First-principles data

When GaInCa [P63mc] is calculated with r²SCAN, the convex hull distance ΔE_hull is 18 meV/atom, the cohesive energy is 3.02 eV atom⁻¹, the N(EF) is 0.10 per eV per atom, the band value of the electronic specific heat coefficient is 0.72 mJ/(mol K²) and the density is 5.19 g/cm³.
When Cr2CaRb3Br9 [P-3m1] is calculated with r²SCAN+U+rVV10, the convex hull distance ΔE_hull is 41 meV/atom, the N(EF) is 0.07 per eV per atom, the band value of the electronic specific heat coefficient is 2.6 mJ/(mol K²) and the density is 4.00 g/cm³.
When MnWTa4 [P4/mmm] is calculated with r²SCAN, the convex hull distance ΔE_hull is 29 meV/atom, the cohesive energy is 7.23 eV atom⁻¹, the N(EF) is 0.66 per eV per atom, the band value of the electronic specific heat coefficient is 9.30 mJ/(mol K²), the density is 16.27 g/cm³ and the formation energy per atom including spin-orbit coupling is -0.064 eV atom⁻¹.
When Al3ZnPd12 [P4/mmm] is calculated with r²SCAN, the convex hull distance ΔE_hull is 54 meV/atom, the cohesive energy is 4.37 eV atom⁻¹, the N(EF) is 0.80 per eV per atom, the band value of the electronic specific heat coefficient is 29.9 mJ/(mol K²) and the density is 10.18 g/cm³.
Experimentally, ZrN (Fm-3m) has a cohesive energy of 7.25 eV per atom (NaCl type), a Sommerfeld coefficient of 2.66 mJ/(mol K²) (nearly stoichiometric composition) and a density of 7.1 g/cm³ (listed as bulk density). We ran r²SCAN on rock-salt zirconium nitride (ZrN) and found that its convex hull distance ΔE_hull is 16 meV/atom, its cohesive energy is 7.18 eV atom⁻¹, its N(EF) is 0.32 per eV per atom, its band value of the electronic specific heat coefficient is 1.54 mJ/(mol K²) and its density is 7.25 g/cm³.
We ran r²SCAN+rVV10 on Np2RbCl8 [P-1] and found that its convex hull distance ΔE_hull is 1 meV/atom, its cohesive energy is 4.30 eV atom⁻¹, its N(EF) is 0.51 per eV per atom, its band value of the electronic specific heat coefficient is 13.1 mJ/(mol K²), its density is 4.94 g/cm³ and its formation energy per atom including spin-orbit coupling is -2.351 eV atom⁻¹.
When Al2IrCr2B2 [Cmmm] is calculated with r²SCAN, the convex hull distance ΔE_hull is 24 meV/atom, the cohesive energy is 5.40 eV atom⁻¹, the N(EF) is 0.27 per eV per atom, the band value of the electronic specific heat coefficient is 4.48 mJ/(mol K²), the density is 8.42 g/cm³ and the formation energy per atom including spin-orbit coupling is -0.588 eV atom⁻¹.
We ran r²SCAN on SrMn2Pt3 [P6/mmm] and found that its convex hull distance ΔE_hull is 75 meV/atom, its cohesive energy is 4.95 eV atom⁻¹, its N(EF) is 0.53 per eV per atom, its band value of the electronic specific heat coefficient is 7.56 mJ/(mol K²), its density is 11.54 g/cm³ and its formation energy per atom including spin-orbit coupling is -0.708 eV atom⁻¹.